Simulation summary

Crystal  Space group  Theory  Result
K2RuInH6  Fm-3m, No. 225  r²SCAN  unit-cell volume 480.4 Å³; number of atoms in the cell 40
NaTa2W3H5  P4/mmm, No. 123  r²SCAN  unit-cell volume (Z = 1) 117.2 Å³
Cs3LaNp2Se6  C2/m, No. 12  r²SCAN+rVV10  unit-cell volume (Z = 2) 829.7 Å³
Na2NiHfO4  P2/c, No. 13  r²SCAN+U  unit-cell volume (16 atoms) 181.0 Å³; volume per atom 11.31 Å³
MoNi3Si5  P3m1, No. 156  r²SCAN+rVV10  unit-cell volume (Z = 1) 119.8 Å³
Th4Sb3  I-43d, No. 220  r²SCAN+rVV10  unit-cell volume (28 atoms) 853.7 Å³; volume per atom 30.49 Å³
L21 Co2FeSn  -  GGA-PBEsol  unit-cell volume 205.7 Å³; number of formula units Z 4
PbIBr  Pnma, No. 62  rev-vdW-DF2  unit-cell volume (Z = 4) 405.7 Å³
PtCd5  Cmmm, No. 65  r²SCAN  unit-cell volume (Z = 2) 231.9 Å³; volume per atom 19.33 Å³
SrCaAsI  Pmm2, No. 25  r²SCAN  unit-cell volume 178.7 Å³; number of formula units Z 1
Y-211 (BaY2CuO5)  -  r²SCAN+U  unit-cell volume 493.2 Å³; number of atoms in the cell 36
SrInAlTeSe3  Aem2, No. 39  GGA-PBEsol  unit-cell volume 821.5 Å³; number of formula units Z 4
Mg2Au4SeS7  P1, No. 1  HSE06  unit-cell volume 275.8 Å³; number of formula units Z 1; volume per atom 19.70 Å³
FeNi9Pd2  P4/mmm  GGA-PBEsol  unit-cell volume (12 atoms) 134.6 Å³
CaRh3Sb2  C2/m, No. 12  r²SCAN  unit-cell volume (Z = 6) 699.5 Å³
Ge2ICl3  C2/m, No. 12  r²SCAN+rVV10  unit-cell volume (24 atoms) 719.8 Å³
GaAl2P3  C222, No. 21  GFN1-xTB (tight binding)  unit-cell volume 522.0 Å³; number of formula units Z 4
chalcopyrite CuBSe2  I-42d, No. 122  PET-OMAD-S (machine-learned potential)  unit-cell volume 264.7 Å³; number of atoms in the cell 16; volume per atom 16.55 Å³
NbV4C4  I4/m, No. 87  r²SCAN  unit-cell volume 186.1 Å³; number of formula units Z 2
Ba8Y4Cu12O27  C2/m  r²SCAN  unit-cell volume (102 atoms) 1390 Å³
orthorhombic CaZrO3  Pnma, No. 62  GGA-PBEsol  unit-cell volume (20 atoms) 254.4 Å³; volume per atom 12.72 Å³
LuAlTe3  Pnnm, No. 58  HSE06+D3  unit-cell volume 626.6 Å³; number of atoms in the cell 20
ZnSiSbAs  I212121, No. 24  r²SCAN+rVV10  unit-cell volume (16 atoms) 385.8 Å³
TiIr3SiGe  P-6m2, No. 187  GGA-PBEsol  unit-cell volume (6 atoms) 85.06 Å³